crystal & symmetry & method & mean Cu-site bond distance (CN = 12) [Å] \\
\hline
TaNb$_{2}$Cu$_{2}$Al$_{7}$ & Cm & r²SCAN & 2.767 \\